- HgMnCl$_6$ (C2/m, #12): r2SCAN+rVV10 (remark: another spin order may be lower) total spin moment per formula unit 3.00 μB
- Mn$_2$Co$_3$Au$_3$ (P-4m2, #115): r2SCAN (remark: another spin order may be lower) total spin moment per formula unit 13.15 μB